- Li2PdH4 [I4_1/acd, tetragonal]: r²SCAN+rVV10 net magnetic moment 0.00 μB/formula unit
- SrPtF6 [R-3, rhombohedral]: r2SCAN net magnetic moment 0.00 μB/formula unit
- Cs2AuGa7 [R-3m]: r²SCAN+rVV10 net magnetic moment 0.00 μB/formula unit
- beta-MnS [F-43m]: vdW-DF3-opt2 (remark: in its own antiferromagnetic order) net magnetic moment 0.00 μB/formula unit
- PdRhO2 [R-3m]: HSE06 net magnetic moment 0.00 μB/formula unit
- Li2MgCl4 [I-42m, tetragonal]: HSEsol net magnetic moment 0.00 μB/formula unit
- MnSnO4 [Cmmm, orthorhombic]: r²SCAN+U net magnetic moment 0.00 μB/formula unit
- LiRu2(P2O7)2 [P-1]: r2SCAN net magnetic moment 3.00 μB/formula unit
- SnO [P2_13, cubic]: optB86b-vdW net magnetic moment 0.00 μB/formula unit
- Ca5LuGe3 [Imm2, orthorhombic]: PBEsol net magnetic moment 0.00 μB/formula unit
- stranskiite (CuZn2As2O8): r²SCAN+rVV10 (remark: other calculations of this phase find no net moment) net magnetic moment 1.00 μB/formula unit
- TiRuAs [P-62m, hexagonal]: r²SCAN+rVV10 net magnetic moment 0.00 μB/formula unit
- LiNi2F6 [P4_2nm, tetragonal]: PBE+U (remark: another spin order may be lower) net magnetic moment 5.00 μB/formula unit
- NbCuGe2 [P4/nmm, tetragonal]: r2SCAN net magnetic moment 0.00 μB/formula unit
- WMoB2 [I4_1md, tetragonal]: r2SCAN net magnetic moment 0.00 μB/formula unit
- MnVReO7 [R3]: r²SCAN+U net magnetic moment 0.00 μB/formula unit